| Crystal | Space group | Theory | Distance between the two spins' valence tops [eV] | Distance between the two spins' conduction bottoms [eV] | Quasiparticle weight at valence top | Quasiparticle weight at conduction bottom |
|---|---|---|---|---|---|---|
| tetragonal Mg2 O4 V1 | I4₁/amd, No. 141 | GW (G₀W₀@r²SCAN) | 3.45 | 0.71 | 0.72 | 0.71 |
| monoclinic F3 Ti1 | C2/c, No. 15 | GW (G₀W₀@r²SCAN) | 6.43 | 0.70 | 0.55 | 0.59 |